With PET-OMat-S (machine-learned potential), we obtain for ScInSe2 (scandium indium selenide) (space group R3m) a cell volume (hexagonal axes, 12 atoms) of 310.6 Å³. Calculations on Ca24Co5InO36 (space group P-3) with r2SCAN+U yield a conventional cell volume of 812.5 Å³ and a number of atoms in the cell of 66. Calculations on Y6Mg23Au intermetallic (space group Fm-3m) with r2SCAN meta-GGA yield a unit cell volume of 2945 Å³ and a number of atoms in the cell of 120. With PBEsol+D3(BJ), we obtain for fluorine (F) (space group Cmce) (remark: doubtful: it relaxed to a cell whose proportions differ from the given one's by over 8%) a volume of the unit cell of 109.1 Å³, a number of atoms in the cell of 8 and a volume per atom of 13.64 Å³. With DFT (PBEsol), we obtain for RbLaIn2Br6 (rubidium lanthanum indium bromide) (space group R3) a conventional cell volume (hexagonal axes, 30 atoms) of 1193 Å³. With DFT (PBEsol), we obtain for PtCaAsN (space group P4/nmm) a volume of the conventional unit cell of 133.8 Å³ and a number of atoms in the cell of 8. With PET-OMat-S (machine-learned potential), we obtain for WCu8 intermetallic (space group I4/mmm) a unit cell volume of 224.4 Å³, a number of atoms in the cell of 18 and a volume per atom of 12.47 Å³. Calculations on Ag2PbGeO4 (space group I222) with SCAN yield a unit cell volume (16 atoms) of 235.2 Å³ and a volume per atom of 14.70 Å³.